crystal  space group  theory  result
C14H14Cl2N4Pb  P2/c  r²SCAN+rVV10  electrons per atom (filled shells, N 2p) 3.5; band centre from the valence band top (filled shells, N 2p) -4.09 eV; electrons per atom (filled shells, H 1s) 0.7; band centre from the valence band top (filled shells, H 1s) -5.66 eV; electrons per atom (filled shells, Cl 3p) 5.5; band centre from the valence band top (filled shells, Cl 3p) -1.80 eV
La2Pt3AuSn4  P-4m2  r²SCAN  electrons per atom (filled shells, Au 5d) 9.6; band centre from the Fermi level (filled shells, Au 5d) -5.10 eV; electrons per atom (filled shells, Sn 5s) 1.4; band centre from the Fermi level (filled shells, Sn 5s) -7.95 eV; electrons per atom (filled shells, Sn 5p) 2.8; band centre from the Fermi level (filled shells, Sn 5p) -3.39 eV
Ti10RhSb5  I422  r²SCAN  electrons per atom (filled shells, Ti 3d) 3.0; band centre from the Fermi level (filled shells, Ti 3d) -1.46 eV; electrons per atom (filled shells, Rh 4d) 8.3; band centre from the Fermi level (filled shells, Rh 4d) -2.97 eV; electrons per atom (filled shells, Sb 5s) 1.5; band centre from the Fermi level (filled shells, Sb 5s) -10.51 eV
Ca2ScPd4Ga3  P-4m2  r²SCAN  electrons per atom (filled shells, Sc 3d) 1.8; band centre from the Fermi level (filled shells, Sc 3d) -2.26 eV; electrons per atom (filled shells, Pd 4d) 9.3; band centre from the Fermi level (filled shells, Pd 4d) -3.57 eV; electrons per atom (filled shells, Ga 4s) 1.4; band centre from the Fermi level (filled shells, Ga 4s) -6.61 eV
TiCoNiSi  F-43m  r²SCAN  electrons per atom (filled shells, Ti 3d) 3.0; band centre from the Fermi level (filled shells, Ti 3d) -2.98 eV; electrons per atom (filled shells, Co 3d) 7.9; band centre from the Fermi level (filled shells, Co 3d) -2.70 eV; electrons per atom (filled shells, Ni 3d) 8.9; band centre from the Fermi level (filled shells, Ni 3d) -2.82 eV
MoAlGe  P3212  r²SCAN  electrons per atom (filled shells, Ge 4p) 2.7; band centre from the Fermi level (filled shells, Ge 4p) -3.89 eV
Ba2LaWO6  P21/c  r²SCAN+U  electrons per atom (filled shells, W 5d) 3.2; band centre from the valence band top (filled shells, W 5d) -5.17 eV; electrons per atom (filled shells, O 2p) 5.0; band centre from the valence band top (filled shells, O 2p) -3.96 eV
Rb2TlLaBr6  P21/c  r²SCAN+rVV10  electrons per atom (filled shells, Rb 4p) 6.0; band centre from the valence band top (filled shells, Rb 4p) -9.43 eV; electrons per atom (filled shells, Tl 6s) 1.9; band centre from the valence band top (filled shells, Tl 6s) -3.19 eV; electrons per atom (filled shells, Tl 6p) 0.8; electrons per atom (filled shells, La 5d) 1.6
KCu2HfBr8  P-1  r²SCAN+U+rVV10  electrons per atom (filled shells, K 3p) 6.0; band centre from the valence band top (filled shells, K 3p) -12.69 eV; electrons per atom (filled shells, Cu 3d) 9.7; band centre from the valence band top (filled shells, Cu 3d) -2.56 eV; electrons per atom (filled shells, Hf 5d) 2.5; electrons per atom (filled shells, Br 4p) 5.4
BaEu2ZnO5  Pnma  r²SCAN  electrons per atom (filled shells, Ba 5p) 5.9; band centre from the valence band top (filled shells, Ba 5p) -11.74 eV; electrons per atom (filled shells, Eu 5d) 1.3; band centre from the valence band top (filled shells, Eu 5d) -2.98 eV; electrons per atom (filled shells, Eu 4f) 6.2; band centre from the valence band top (filled shells, Eu 4f) -1.11 eV
Co2As  P-62m  r²SCAN  electrons per atom (filled shells, Co 3d) 7.9; band centre from the Fermi level (filled shells, Co 3d) -2.18 eV; electrons per atom (filled shells, As 4s) 1.6; band centre from the Fermi level (filled shells, As 4s) -12.90 eV; electrons per atom (filled shells, As 4p) 3.8; band centre from the Fermi level (filled shells, As 4p) -5.45 eV
Ga2P3O9F3  P63/m  r²SCAN  electrons per atom (filled shells, Ga 4s) 0.5; band centre from the valence band top (filled shells, Ga 4s) -7.18 eV; electrons per atom (filled shells, Ga 4p) 0.8; band centre from the valence band top (filled shells, Ga 4p) -4.96 eV; electrons per atom (filled shells, P 3p) 1.0; band centre from the valence band top (filled shells, P 3p) -4.87 eV
Hf2CP  R-3m  r²SCAN  electrons per atom (filled shells, Hf 5d) 2.9; electrons per atom (filled shells, C 2p) 3.4; band centre from the Fermi level (filled shells, C 2p) -3.66 eV; electrons per atom (filled shells, P 3p) 3.8; band centre from the Fermi level (filled shells, P 3p) -3.87 eV
VNi9In2  P4/mmm  r²SCAN  electrons per atom (filled shells, In 5p) 2.5; band centre from the Fermi level (filled shells, In 5p) -4.06 eV
B2 LiAg  -  r²SCAN  electrons per atom (filled shells, Ag 4d) 9.9; band centre from the Fermi level (filled shells, Ag 4d) -4.95 eV
TlCeAgS3  Cmcm  r²SCAN+rVV10  electrons per atom (filled shells, Tl 6s) 1.9; band centre from the valence band top (filled shells, Tl 6s) -4.24 eV; electrons per atom (filled shells, Tl 6p) 0.9; electrons per atom (filled shells, Ag 4d) 9.7; band centre from the valence band top (filled shells, Ag 4d) -3.91 eV; electrons per atom (filled shells, Ce 5d) 2.2
GdScO3  P63/mmc  r²SCAN  electrons per atom (filled shells, O 2p) 4.9; band centre from the valence band top (filled shells, O 2p) -2.01 eV
C10H10Cl2Cr2N2O6  P21/c  r²SCAN+rVV10  electrons per atom (filled shells, N 2p) 3.5; band centre from the valence band top (filled shells, N 2p) -6.42 eV; electrons per atom (filled shells, H 1s) 0.6; band centre from the valence band top (filled shells, H 1s) -5.88 eV; electrons per atom (filled shells, Cr 3d) 4.0; band centre from the valence band top (filled shells, Cr 3d) -3.24 eV
Rb3SF  P4/mbm  r²SCAN+rVV10  electrons per atom (filled shells, Rb 4p) 6.0; band centre from the valence band top (filled shells, Rb 4p) -10.92 eV; electrons per atom (filled shells, S 3p) 5.4; band centre from the valence band top (filled shells, S 3p) -0.32 eV; electrons per atom (filled shells, F 2p) 5.9; band centre from the valence band top (filled shells, F 2p) -4.18 eV
CoRh6Ir  P4/mmm  r²SCAN  electrons per atom (filled shells, Co 3d) 7.6; band centre from the Fermi level (filled shells, Co 3d) -2.83 eV; electrons per atom (filled shells, Rh 4d) 8.2; band centre from the Fermi level (filled shells, Rh 4d) -3.14 eV; electrons per atom (filled shells, Ir 5d) 7.8; band centre from the Fermi level (filled shells, Ir 5d) -3.79 eV
LaY3N4  P2/c  r²SCAN  electrons per atom (filled shells, La 5d) 1.5; band centre from the valence band top (filled shells, La 5d) -1.83 eV; electrons per atom (filled shells, La 4f) 0.2; band centre from the valence band top (filled shells, La 4f) -1.20 eV; electrons per atom (filled shells, Y 4d) 1.5; band centre from the valence band top (filled shells, Y 4d) -1.77 eV
MgCr2O(PO4)2  Pnma  r²SCAN+U  electrons per atom (filled shells, Cr 3d) 4.0; band centre from the valence band top (filled shells, Cr 3d) -2.88 eV; electrons per atom (filled shells, P 3p) 1.0; band centre from the valence band top (filled shells, P 3p) -7.03 eV; electrons per atom (filled shells, O 2p) 5.1; band centre from the valence band top (filled shells, O 2p) -4.65 eV
Cd2Fe(PO4)2  P-1  r²SCAN+U  electrons per atom (filled shells, O 2p) 5.1; band centre from the valence band top (filled shells, O 2p) -3.95 eV
BaPdAuIn2  P4/nmm  r²SCAN  electrons per atom (filled shells, Ba 5p) 6.0; band centre from the Fermi level (filled shells, Ba 5p) -13.74 eV; electrons per atom (filled shells, Pd 4d) 9.4; band centre from the Fermi level (filled shells, Pd 4d) -2.90 eV; electrons per atom (filled shells, Au 5d) 9.6; band centre from the Fermi level (filled shells, Au 5d) -4.69 eV